Computed values

The gallium–lanthanum complex (Ga(Hf)–La(Hf)) in hafnium zirconate (Pc, monoclinic) (ordered alloy structure) was studied in PBE0 (remark: the host may rearrange around Ga_Hf–La_Hf(0)), where its complex binding energy for Ga(Hf)⁰ + La(Hf)⁰ → (Ga(Hf)-La(Hf))⁰ (positive if bound) equals 1.68 eV.
Within r²SCAN, calcium vanadate fluoride (P-1, triclinic) (300 K) is found to have a wavenumber below which modes carry 50% of the heat in a polycrystal with 100 nm grains of 82 1/cm and a wavenumber below which modes carry 90% of the heat in a polycrystal with 100 nm grains of 315 1/cm.
CsUO3Cl (P21/m) was studied in r²SCAN, where its ω_LO,max equals 908 1/cm.
Within r²SCAN, the (001) face of Ir4Ge3Si (Pm, monoclinic) (Ge-terminated, with Ir beneath) is found to have an averaged surface energy E_surf of 1.62 J/m2 and a mean direction-averaged surface stress (tensile positive) of -0.7 N/m.